Calculated properties

Compound; Symmetry; Functional; Remark; Result
CsPb2Ta3O10; P4/mmm; r2SCAN; -; magnetic moment 0.00 μB/formula unit
Ba3MnPtO6; R-3c; r2SCAN; another spin order may be lower; net moment per formula unit 5.00 μB
LaNi2B6; Immm; r2SCAN; -; total magnetic moment 0.00 μB/formula unit
SbO2F; Cmc21; r2SCAN+rVV10; -; total spin moment 0.00 μB/formula unit